Calculated properties

With r²SCAN, we obtain for BaWTeO5F2 in P21/c, No. 14 a highest polar longitudinal optical phonon frequency of 939 cm-1.

Calculations on ZnSeO4 in Cmcm, No. 63 with r²SCAN yield a highest polar longitudinal optical phonon frequency of 952 cm-1.

With r²SCAN, we obtain for Ba(BF4)F in Pmn21, No. 31 (remark: has imaginary modes) a highest polar longitudinal optical phonon frequency of 1245 cm-1.

With r2SCAN and r2SCAN+rVV10, we obtain for RbCu2TaSe4 in Ama2, No. 40 a highest polar longitudinal optical phonon frequency of 297 cm-1.

With r2SCAN+U and HSE06, we obtain for CaInVF6 in P312, No. 149 a highest polar longitudinal optical phonon frequency of 563 cm-1.

With r2SCAN+U and HSE06, we obtain for h-Fe3O4 in Cmcm, No. 63 a highest polar longitudinal optical phonon frequency of 638 cm-1.

Calculations on BaZr2F10 in C2/c, No. 15 with r²SCAN yield a highest polar longitudinal optical phonon frequency of 638 cm-1.

With r²SCAN, we obtain for MgScGaO4 in Imma a highest polar longitudinal optical phonon frequency of 742 cm-1.